{"formula": "trigonal Rb2ZnPtCl6", "sg": "P-3m1", "xc": "PBEsol", "unit cell volume [Å³]": 249.8, "number of formula units Z": 1}